At the vdW-DF3-opt1 level, trigonal BaSr₂Sb₂ [P-3m1] shows an elastic Debye temperature of 173.0 K.